With PBE+D3(BJ), we obtain for a neutral Te-on-Bi antisite defect (site 3 of 4) in Bi4Sb2Te5Se (P3m1) (36-atom cell, chemical potentials of the pure elements) a formation energy of 1.3 eV.
Calculations on a neutral Si vacancy defect (site 3 of 7) in GeSi7 (P1) (supercell of 32 atoms, under germanium-rich conditions) with DFT (r2SCAN) (remark: doubtful: it includes the strain energy of another functional's geometry) yield a formation energy of 3.7 eV.
Calculations on a neutral Se vacancy in ThGeSe (I4/mmm) (30-atom cell, from the pure elements) with LAK (remark: doubtful: it includes the strain energy of another functional's geometry) yield a formation energy of 4.1 eV.
With DFT (r2SCAN), we obtain for a neutral C-on-N antisite defect (site 2 of 2) in Zr4CN3 (C2/m) (32-atom cell, chemical potentials of the pure elements) a formation energy of 2.2 eV.